DFT results

| compound | space group | case | theory | remark | result | measured |
|---|---|---|---|---|---|---|
| diamond cubic silicon | #227 | - | PBEsol | - | ion-clamped dielectric constant 13.3 | electronic permittivity = 12 (rounded value) |
| Ca11Pd4Ag9 | Cmmm | - | r2SCAN | - | calculated E<sub>gap</sub> 0.00 eV | - |
| Ag<sub>2</sub>FeCrO<sub>4</sub> | #164 | - | r2SCAN+U | - | in-plane (ab) hole effective mass 3.1 m_e; m<sub>h</sub>* along c 2.0 m_e | - |
| Ta2Si | I4/mcm | - | r2SCAN | - | average linear thermal expansion coefficient at 1000 K 6.2 10⁻⁶/K; average linear thermal expansion coefficient at 1300 K 6.2 10⁻⁶/K | - |
| Cs2GeCl6 | Fm-3m | Ga on Ge's site | DD-RSH-CAM | - | charge-state transition level (-1/+1) referenced to the VBM 2.56 eV; charge-state transition level (-1/+1) under the CBM 2.94 eV | - |
| CsAgPtF<sub>6</sub> | #149 | - | rev-vdW-DF2 | - | enthalpy of formation -1.73 eV per atom | - |
| alpha-alumina | - | N<sub>i</sub>, in the growth that favours it most | r2SCAN with HSE06 band edges | further charges may be stable | E<sub>f</sub>(q = +2, E<sub>F</sub> = E<sub>VBM</sub>) 3.96 eV; E<sub>f</sub>(q = +1, E<sub>F</sub> = E<sub>VBM</sub>) 6.18 eV; E<sub>f</sub>(q = 0, E<sub>F</sub> = E<sub>VBM</sub>) 8.24 eV; E<sub>f</sub>(q = -1, E<sub>F</sub> = E<sub>VBM</sub>) 12.20 eV; E<sub>f</sub>(q = -2, E<sub>F</sub> = E<sub>VBM</sub>) 18.80 eV | - |
| InAlI4 | P21/m | - | r2SCAN+rVV10 | - | distance to the convex hull 0.0 meV per atom; E<sub>coh</sub> per atom 2.73 eV per atom; calculated density 4.38 g/cm3; formation enthalpy with spin-orbit coupling -0.678 eV per atom | - |
| La<sub>5</sub>Ga<sub>2</sub>Sn<sub>5</sub> | #12 | - | r2SCAN | - | Ga-site V<sub>zz</sub> -3.34 ×10²¹ V/m²; Ga quadrupolar asymmetry parameter η<sub>Q</sub> 0.07; magnitude of e²qQ/h at the Ga site 13.8 MHz; Ga NQR frequency ν<sub>NQR</sub> (highest line) 6.91 MHz | - |
| BaCu<sub>2</sub>O<sub>2</sub> | #141 | - | r2SCAN + spin-orbit coupling | - | intrinsic Seebeck coefficient at 900 K with DOS scattering -874 μV/K | - |
| CsTbGeS<sub>4</sub> | #4 | - | r2SCAN+rVV10 | 4f levels left out | distance to the convex hull 0.0 meV per atom; calculated density 4.30 g/cm3 | CsTbGeS4 (orthorhombic): density = 4.282 g/cm³ (single crystal, calculated from X-ray cell) |
| BaZr<sub>4</sub>Se<sub>8</sub> | #166 | - | r2SCAN+rVV10 | - | worst-axis resistivity scaling figure of merit ρ<sub>0</sub> × λ 411 ×10⁻¹⁶ Ω m² | - |
| Sr<sub>4</sub>Bi<sub>2</sub>O | #139 | p-type conduction | r2SCAN + spin-orbit coupling | The undoped crystal's own electrons and holes change the coefficient by 10 μV/K or more up to 10¹⁸ per cm³ at 900 K, and the second set's often at heavier doping and lower temperature too. Those values hang on the gap, and on giving electrons and holes the same relaxation time. r2SCAN usually makes a gap too narrow. HSE06 gives these bands a gap of 0.86 eV | S at carrier concentration 1e+18 cm⁻³ and T = 600 K 507 μV/K; S at carrier concentration 1e+19 cm⁻³ and T = 600 K 314 μV/K; S at carrier concentration 1e+20 cm⁻³ and T = 600 K 143 μV/K; S at carrier concentration 1e+21 cm⁻³ and T = 600 K 31 μV/K | - |
| Ta<sub>4</sub>CoSi | #97 | -0.8% uniaxial strain along [110] | r2SCAN | - | atomic volume 15.6 Å³/atom | - |
| BiInSe<sub>3</sub> | #160 | V<sub>Bi</sub> | r2SCAN+rVV10 with HSE06 band edges | - | charge-state transition level (-3/+1) referenced to the VBM 0.40 eV; charge-state transition level (-3/+1) under the CBM 0.82 eV | - |
| CuAu-I ordered InGaAs2 | P-4m2 | Be on Ga's site next to a vacancy of As, an ordered alloy | r2SCAN | - | charge-state transition level (0/+2) referenced to the VBM -0.21 eV | - |
| LuNbS4 (lutetium niobium sulfide) | C2/c | - | PBEsol | - | lowest optical phonon frequency at Γ (imaginary shown as negative) 69.11 cm⁻¹ | - |
| ZrMnRh<sub>4</sub>Zn<sub>2</sub> | #123 | - | r2SCAN | - | Zn 3d orbital occupancy per atom 10; mean energy of the filled zinc 3d states measured from the Fermi level -6.89 eV | - |
| Mg<sub>3</sub>PdCu<sub>2</sub> | #123 | - | r2SCAN | - | nearest-neighbour Mg–Cu distance 2.71 Å; nearest-neighbour Mg–Pd distance 2.72 Å | - |
| C<sub>11</sub>H<sub>10</sub>Br<sub>2</sub>O<sub>3</sub> | #4 | - | r2SCAN+rVV10 shifted to the HSE06 gap | - | index of refraction at 5° to the a-axis for a wavelength of 589 nm 1.66; index of refraction at 589 nm almost perpendicular to the ab-plane 1.82; index of refraction along b at a wavelength of 589 nm 2.02 | - |
| Cu(111) on B-ended MgB2(0001) (aluminium diboride structure) | - | - | r2SCAN+rVV10 | - | separation work 3.99 J/m2; min(W<sub>sep</sub>, 2γ_metal) 3.71 J/m2; equilibrium contact angle 0 deg; interface spacing 1.80 Å | - |
| Y<sub>2</sub>MgMnO<sub>6</sub> | #14 | - | r2SCAN+U | - | √⟨u²⟩ per Cartesian component for Y at 298 K 0.065 Å; √⟨u²⟩ per Cartesian component for Mg at 298 K 0.065 Å; √⟨u²⟩ per Cartesian component for Mn at 298 K 0.052 Å; √⟨u²⟩ per Cartesian component for O at 298 K 0.072 Å | - |
| MgZr<sub>3</sub>As<sub>4</sub> | #65 | - | r2SCAN | - | reflectivity at 450 nm 34 %; reflectivity at 550 nm 39 %; reflectivity at 633 nm 47 %; reflectivity at 650 nm 47 % | - |
| Ag<sub>3</sub>AuIn<sub>4</sub>Sn<sub>4</sub> | #215 | - | MACE-MPA-0 (machine-learned potential) | - | atomic volume 25.7 Å³/atom | - |